With r2SCAN and r2SCAN+rVV10, we obtain for CsC4O3SF9 (P21, monoclinic) a max. EO coefficient rij of 0.39 pm/V, a maximum n³r of 1.17 pm/V and a largest n³r divided by the dielectric constant along the field of 0.39 pm/V.
Calculations on Ti3Ni4Bi2Sb2 (I-42m) with r2SCAN yield a max. EO coefficient rij of 0.50 pm/V, a maximum n³r of 49.7 pm/V and a largest n³r divided by the dielectric constant along the field of 1.85 pm/V.
Calculations on Zn3ScGaO6 (R3m) with r2SCAN yield a max. EO coefficient rij of 0.68 pm/V, a maximum n³r of 5.52 pm/V and a largest n³r divided by the dielectric constant along the field of 0.45 pm/V.
Calculations on Mo3Se4S2 (P3m1, trigonal) with r2SCAN and r2SCAN+rVV10 yield a max. EO coefficient rij of 1.34 pm/V, a maximum n³r of 17.7 pm/V and a largest n³r divided by the dielectric constant along the field of 3.15 pm/V.